## NaPbP (P63mc)
HSE06 with spin-orbit coupling results
spin splitting at the conduction edge in HSE06: 237 meV
band gap with spin-orbit coupling in HSE06: 0.54 eV
spin splitting at the valence edge in HSE06: 58 meV
excess of the least direct gap over the band gap with spin-orbit coupling in HSE06: 0.22 eV
valley splitting of the valence edge in HSE06: 0.000 meV